- Hf<sub>2</sub>CuSi<sub>4</sub> [Cmcm]: r²SCAN ρλ figure of merit along the worst transport axis 52.5 ×10⁻¹⁶ Ω m²
- Cu2Zn7Ga2 [C2/m]: r²SCAN ρλ figure of merit along the worst transport axis 14.3 ×10⁻¹⁶ Ω m²
- Ti<sub>6</sub>ON [P-31c]: r²SCAN ρλ figure of merit along the worst transport axis 45.9 ×10⁻¹⁶ Ω m²
- SrNiGe2 [R-3m]: r²SCAN ρλ figure of merit along the worst transport axis 30.6 ×10⁻¹⁶ Ω m²
- YScAgAu [P4mm]: r²SCAN ρλ figure of merit along the worst transport axis 17.9 ×10⁻¹⁶ Ω m²
- La<sub>5</sub>Ir<sub>2</sub>Ge<sub>5</sub> [C2/m]: r²SCAN ρλ figure of merit along the worst transport axis 48.6 ×10⁻¹⁶ Ω m²
- HfTi<sub>5</sub>N<sub>6</sub> [C2/m]: r²SCAN ρλ figure of merit along the worst transport axis 8.40 ×10⁻¹⁶ Ω m²
- Pt6In5B2 [P-62m]: r²SCAN ρλ figure of merit along the worst transport axis 24.3 ×10⁻¹⁶ Ω m²
- Sc<sub>2</sub>MnGe<sub>2</sub> [P4/mbm]: r²SCAN ρλ figure of merit along the worst transport axis 25.3 ×10⁻¹⁶ Ω m²
- Mn<sub>3</sub>Al<sub>2</sub>Ge [Cmmm]: r²SCAN ρλ figure of merit along the worst transport axis 23.0 ×10⁻¹⁶ Ω m²
- Hf<sub>2</sub>Zr<sub>4</sub>In<sub>3</sub>C<sub>3</sub> [C2/c]: r²SCAN ρλ figure of merit along the worst transport axis 76.4 ×10⁻¹⁶ Ω m²
- BaCaSn6 [P-6m2]: r²SCAN ρλ figure of merit along the worst transport axis 41.5 ×10⁻¹⁶ Ω m²
- Sr<sub>2</sub>Fe<sub>4</sub>CP<sub>3</sub> [Amm2]: r²SCAN ρλ figure of merit along the worst transport axis 112 ×10⁻¹⁶ Ω m²
- Sr3Pd2Cu4 [C2/m]: r²SCAN ρλ figure of merit along the worst transport axis 28.9 ×10⁻¹⁶ Ω m²
- BaPd<sub>3</sub>Si<sub>2</sub> [C2/m]: r²SCAN ρλ figure of merit along the worst transport axis 32.3 ×10⁻¹⁶ Ω m²
- MgCo6Ga6 [Immm]: r²SCAN ρλ figure of merit along the worst transport axis 20.6 ×10⁻¹⁶ Ω m², current spin polarization 24 %